{"compound": "AgCuSe (copper silver selenide)", "space_group": "C2/m, #12", "method": "r2SCAN", "CIE 1976 lightness": 63, "redness (a*)": 3, "CIELAB b*": -4, "CIE 1976 a,b chroma": 5}